First-principles data

Q: What does r2SCAN give for VMn2NiP2 (space group Pmc21)?
A: The largest local moment is 3.53 μ_B, the magnetic polarization J is 0.00 T, the absolute DOS spin polarization at EF is 0.00 % and the ferromagnetic stabilization energy relative to the lowest competing magnetic order is -32 meV per magnetic atom.

Task: estimate the r2SCAN result for Tm6TaO12 (space group R-3) (remark: 4f moments left out).
Answer: largest local moment 0.16 μ_B, magnetic polarization J 0.05 T, absolute DOS spin polarization at EF 100 % and ferromagnetic stabilization energy relative to the lowest competing magnetic order 15 meV per magnetic atom